First-principles data

formula & symmetry & functional & largest spin magnetic moment in an atom-centered sphere [μ_B] & relative energy of the lowest-lying non-altermagnetic spin structure (lowest altermagnet taken as zero) [meV per magnetic atom] \\
\hline
C₃H₅Cl₃MnN₂ & C2/c & r2SCAN+rVV10 & 4.38 & -4.6 \\